ScPd/6H-SiC(0001) Schottky contact by r2SCAN => interfacial energy γ 1.51 J/m2
Au4 Mn1 (space group C2/m) by PBEsol (remark: not the ground state) => magnetization M 0.00 μB/atom; vs measured: Au4 Mn1 (Ni4Mo type, I4/m): saturation moment per atom 0.83 μB (extrapolated to 0 K)
F3 Rh1 (space group R-3c), F(i) center, in the growth limit that most favours this defect by r²SCAN with HSE06 band edges => formation energy at the VBM for charge state -1 4.55 eV
Hf1 Pd6 Ti5 (space group Cmmm) by r2SCAN => ρ × λ (worst axis) 11.6 ×10⁻¹⁶ Ω m², spin polarisation of the current 5 %
Zr2BS MAX phase by r2SCAN => electric field gradient Vzz at Zr -0.31 ×10²¹ V/m², ηQ(Zr) 0.00, Zr NQCC (absolute value) 1.30 MHz, highest Zr NQR frequency 0.391 MHz, electric field gradient Vzz at B 0.16 ×10²¹ V/m², ηQ(B) 0.00
Cl6 In1 Li1 Sn2 (space group R3) by r²SCAN+rVV10 => number of 5s electrons per indium atom in filled states 1.9, centre of gravity of the occupied In 5s states with respect to the top of the valence band -2.63 eV, number of 5p electrons per indium atom in filled states 0.8, number of 5s electrons per tin atom in filled states 1.9, centre of gravity of the occupied Sn 5s states with respect to the top of the valence band -4.93 eV, number of 5p electrons per tin atom in filled states 1.4
Au1 O1 (space group C2/c) by HSE06+SOC => electrical conductivity divided by relaxation time (undoped, third-best conducting axis, 300 K) 0.18 ×10¹⁸ per Ω m s, electrical conductivity divided by relaxation time (undoped, third-best conducting axis, 600 K) 1.1 ×10¹⁸ per Ω m s, electrical conductivity divided by relaxation time (undoped, third-best conducting axis, 900 K) 2.4 ×10¹⁸ per Ω m s
In1 Ta2 Ti4 (space group C2/m) by r2SCAN => electronic density of states at the Fermi level N(EF) 0.94 per eV per atom